Simulation summary

B2 ScAl was studied in PET-OMAD-S (machine-learned potential), where its conventional cell volume (2 atoms) equals 37.40 Å³. tetragonal Hf3Cu4Sn4 (No. 121) was studied in r2SCAN, where its conventional cell volume equals 456.7 Å³ and its number of atoms in the cell equals 22. InGa3Sb3As (R3m) was studied in PBEsol, where its conventional cell volume (hexagonal axes) equals 684.3 Å³ and its number of atoms in the cell equals 24. orthorhombic V6AlGe (No. 38) was studied in PBEsol, where its conventional cell volume (16 atoms) equals 212.1 Å³. Within PET-OMat-S+D3(BJ) (machine-learned potential), trigonal Ag2TeI6 (No. 162) is found to have a conventional cell volume (9 atoms) of 318.7 Å³. monoclinic SrVI4 (No. 12) was studied in r²SCAN+U+rVV10, where its conventional cell volume (12 atoms) equals 461.2 Å³ and its volume per atom equals 38.43 Å³. Within HSE06+D3(BJ), triclinic Sn2SiGeSe8 (No. 2) is found to have a conventional cell volume (12 atoms) of 272.6 Å³. monoclinic CrPt2Ni2 (No. 12) was studied in SevenNet-0 (machine-learned potential) (remark: not the ground state), where its conventional cell volume equals 129.4 Å³ and its number of atoms in the cell equals 10. tetragonal Sr2FeSnO6 (No. 123) was studied in MACE-MPA-0 (machine-learned potential), where its conventional cell volume (Z = 1) equals 129.6 Å³. cubic cuprous oxide (No. 224) was studied in LDA+U, where its conventional cell volume (Z = 2) equals 71.42 Å³. orthorhombic GdNi12B6 (No. 36) was studied in r2SCAN, where its conventional cell volume (Z = 4) equals 757.0 Å³ and its volume per atom equals 9.960 Å³. Within SCAN+rVV10, NaBrF2 (R-3m) is found to have a conventional cell volume (hexagonal axes) of 208.0 Å³ and a number of formula units Z of 3. Within r2SCAN, BeMoN2 (R3m) is found to have a conventional cell volume (hexagonal axes, Z = 3) of 105.5 Å³. Within BEEF-vdW, TiSiC2 (Pmn21) is found to have a conventional cell volume (Z = 2) of 94.63 Å³. Within r²SCAN+U+rVV10, monoclinic NaWBr6 (No. 15) is found to have a conventional cell volume (32 atoms) of 961.6 Å³. Within SCAN, trigonal Co2Al2Ge (No. 164) is found to have a conventional cell volume of 65.13 Å³ and a number of formula units Z of 1. Within r2SCAN, monoclinic HfZrTi2Si8 (No. 6) is found to have a conventional cell volume of 184.9 Å³ and a number of formula units Z of 1. hexagonal InGaO2 (No. 194) was studied in LDA, where its conventional cell volume equals 98.50 Å³, its number of atoms in the cell equals 8 and its volume per atom equals 12.31 Å³. tetragonal Sr3Co2O4Cl2 (No. 139) was studied in r2SCAN, where its conventional cell volume (Z = 2) equals 356.4 Å³. monoclinic C4O6 (No. 14) was studied in r²SCAN+D3(BJ), where its conventional cell volume (20 atoms) equals 217.9 Å³. monoclinic Mo4SSe7 (No. 6) was studied in PBE+D3(BJ), where its conventional cell volume equals 233.2 Å³, its number of atoms in the cell equals 12 and its volume per atom equals 19.44 Å³. orthorhombic silver gallium telluride (No. 39) was studied in PBEsol, where its conventional cell volume equals 958.0 Å³ and its number of formula units Z equals 8. orthorhombic PdAuIn8 (No. 21) was studied in PET-OMat-S (machine-learned potential), where its conventional cell volume equals 510.1 Å³ and its number of formula units Z equals 2. trigonal Bi4CdTe7 (No. 164) was studied in HSE06+D3, where its conventional cell volume equals 376.9 Å³, its number of atoms in the cell equals 12 and its volume per atom equals 31.41 Å³.